First-principles data

Compound; Space group; Theory; Result
Nb2Pd3Pt3; Pmmm; GGA-PBEsol; near-Fermi-level density of states (DOS, window half-width ≈ 0.2 eV) 0.468 states/eV per atom
La2Rh3Cu; R-3m; r²SCAN; "volume-normalized absorption cross section of a small nanosphere in water (400–700 nm) 12 μm²/μm³; volume-normalized absorption cross section of a small nanosphere in water (700–1350 nm) 3.6 μm²/μm³"
film of Pb(111) on Ti-ended Ti2AlN(0001); -; r²SCAN+rVV10; "interfacial cleavage energy 2.73 J m⁻²; metal–substrate work of adhesion W_a (not exceeding 2σ_metal) 0.931 J m⁻²; equilibrium contact angle 0 °; equilibrium interfacial distance d_0 2.40 Å"
C34H22N2S6; P-1; r²SCAN+rVV10; a-axis electron effective mass 0.62 m₀
CdHg4Te5; I-4m2; Stillinger-Weber (force field); min. optical phonon freq. at Γ (imag. as negative) 30.51 cm^-1
YSc2Rh4Zn; R-3m; r²SCAN; heat of formation -0.88 eV per atom
Zr3Ir; P4/mmm; r²SCAN; "modulus of elasticity in shear 47 GPa; elastic modulus 125 GPa"
Ti2Zn3In3; Pmmm; r²SCAN; "mean net atomic charge of Ti from Bader analysis 1.14 e; mean net atomic charge of Zn from Bader analysis -0.36 e; mean net atomic charge of In from Bader analysis -0.40 e"